r2SCAN gives a crystalline HfWN2/a-Al2O3 stack, with 7 O/nm² at the interface (remark: a learned potential made the glass) a Φm of the separated electrode of 5.599 eV.